Simulation summary

DFT (r2SCAN) run on intermetallic YMnGa6 in P4/mmm finished: total magnetic moment per formula unit = 0.00 μB
r²SCAN+U run on Rb2CaFeF6 in Immm (remark: the magnetic order is undecided) finished: magnetic moment = 4.0 μB/formula unit
DFT (LDA) run on intermetallic MoAg8 in I4/mmm (remark: doubtful: the run may have ended in a false, metastable or unconverged electronic or spin state) finished: total magnetic moment = 0.00 μB per formula unit
r²SCAN+rVV10 run on C5H12CuN2O4 in P-1 finished: net magnetic moment = 0.00 μB/formula unit